Simulation summary

PET-OMAD-S+D3(BJ) (machine-learned potential) gives CdZnSSe (P3m1) a cell volume of 90.89 Å³ and a number of atoms in the cell of 4.
GFN1-xTB (tight binding) predicts that In4AlP4Bi (Imm2) has a conventional cell volume of 554.6 Å³ and a number of formula units Z of 2.
r2SCAN gives GaSiCN (Pmm2) a unit-cell volume (4 atoms) of 42.88 Å³.
rev-vdW-DF2 gives MoSeTe (P-3m1) a unit cell volume of 137.2 Å³ and a number of formula units Z of 2.
r2SCAN+U gives the vanadium molybdenum oxide V3MoO6 (R3) a conventional cell volume (hexagonal axes, 30 atoms) of 318.0 Å³.
r2SCAN gives the tin carbide SnC (P6_3mc) a cell volume V of 192.9 Å³, a number of formula units Z of 6 and a volume per atom of 16.07 Å³.
PET-OMAD-S (machine-learned potential) gives AlB5N6 (Cm) a unit cell volume (Z = 2) of 158.2 Å³.
HSE06 predicts that the sodium aluminum sulfide NaAlS2 (R-3m) has a unit-cell volume (hexagonal axes) of 214.3 Å³ and a number of formula units Z of 3.
PBEsol predicts that the Sc-Zr-Pd compound Sc3ZrPd2 (P4/mmm) has a conventional cell volume (Z = 1) of 114.5 Å³ and a volume per atom of 19.08 Å³.
HSE06 gives the Pd-Ga compound PdGa2 (I4/mcm) a unit-cell volume of 198.4 Å³ and a number of atoms in the cell of 12.
PBEsol predicts that cubic NaMgF3 has a unit cell volume (5 atoms) of 59.81 Å³.
PET-OMat-S (machine-learned potential) gives B11 TiCu a unit cell volume (Z = 2) of 57.37 Å³.